Calculated properties

Task: estimate the DFT (r2SCAN) result for Ag₂ZrS₃ [C2/m].
Answer: cell volume (Z = 4) 520.3 Å³